Computed values

formula & space group & method & remark & result \\
\hline
CuReN2 & P63/mmc & r2SCAN meta-GGA & - & volume of the unit cell (Z = 2) 85.44 Å³ \\
RbNaSe & Pnma & r2SCAN+rVV10 & - & volume of the unit cell 352.1 Å³; number of formula units Z 4 \\
V4WC4O & R-3m & PET-MAD-S 1.6 (machine-learned potential) & - & volume of the unit cell (hexagonal axes, Z = 3) 279.5 Å³; volume per atom 9.317 Å³ \\
NbON & P3m1 & r2SCAN+rVV10 & - & volume of the unit cell (Z = 1) 38.97 Å³ \\
In3GaAs4 & Cm & r2SCAN meta-GGA & - & volume of the unit cell (16 atoms) 432.2 Å³ \\
Si2(CN2)N2 & Pba2 & r2SCAN+rVV10 & - & volume of the unit cell (Z = 4) 356.2 Å³ \\
LaTiAl2O6 & P4/nbm & GGA-PBEsol & - & volume of the unit cell (20 atoms) 201.0 Å³; volume per atom 10.05 Å³ \\
Mo2S3Se & Imm2 & r2SCAN meta-GGA & - & volume of the unit cell 457.8 Å³; number of formula units Z 4 \\
MgFePd2 & Pmmm & PET-OMat-S (machine-learned potential) & not the ground state & volume of the unit cell (Z = 1) 60.37 Å³ \\
ZrNb5C5 & C2/m & r2SCAN meta-GGA & - & volume of the unit cell 273.9 Å³; number of formula units Z 2 \\
TaNb2Au6Ga3 & Cmmm & SOGGA & - & volume of the unit cell 396.0 Å³; number of atoms in the cell 24 \\
CsZnBi & P63/mmc & r2SCAN+rVV10 & - & volume of the unit cell 229.1 Å³; number of atoms in the cell 6 \\
RbKPdTeO5 & P-1 & r2SCAN meta-GGA & - & volume of the unit cell 350.5 Å³; number of formula units Z 2 \\
Zn4MnTe5 & Cm & r2SCAN+rVV10 & - & volume of the unit cell 573.2 Å³; number of formula units Z 2; volume per atom 28.66 Å³ \\
ScFeNiAl & F-43m & r2SCAN meta-GGA & - & volume of the unit cell (16 atoms) 224.3 Å³; volume per atom 14.02 Å³ \\
Ba2Mg2Bi2Sb & C2/m & r2SCAN+rVV10 & - & volume of the unit cell (14 atoms) 495.2 Å³; volume per atom 35.37 Å³ \\
B2 VRu & - & SCAN & - & volume of the unit cell (Z = 1) 26.34 Å³; volume per atom 13.17 Å³ \\
GeAs4STe6 & P-3m1 & BEEF-vdW & - & volume of the unit cell 341.8 Å³; number of formula units Z 1 \\
ScZr4Cl5 & P-1 & r2SCAN+D4 & - & volume of the unit cell (20 atoms) 458.6 Å³ \\
K2ScSbTe2S2 & P2/m & r2SCAN meta-GGA & - & volume of the unit cell (Z = 1) 239.4 Å³ \\
LaCu2Al3 & P6/mmm & HSE06 hybrid DFT & - & volume of the unit cell 106.9 Å³; number of formula units Z 1 \\
V7Re & I4/mmm & r2SCAN meta-GGA & - & volume of the unit cell (16 atoms) 213.8 Å³; volume per atom 13.36 Å³ \\
Zr6N5 & C2/m & r2SCAN meta-GGA & - & volume of the unit cell (22 atoms) 290.6 Å³ \\
RaO & P63/mmc & GGA-PBEsol & - & volume of the unit cell 87.65 Å³; number of formula units Z 2 \\